compound  space group  system  theory  TC (energy-mapping method) [K]
Ac₂CoMnO₆ (actinium cobalt manganese oxide)  C2/m  transition: Curie  r2SCAN+U fit to orders, Monte Carlo  360
KCr₅Se₈ (potassium chromium selenide)  C2/m  -  r2SCAN fit to orders, Monte Carlo  152
V₂F₅ (vanadium fluoride)  C2/c  -  r2SCAN+U fit to orders, Monte Carlo  59
Fe₃VO₆ (iron vanadium oxide)  R3̄  transition: Curie  r2SCAN+U fit to orders, Monte Carlo  720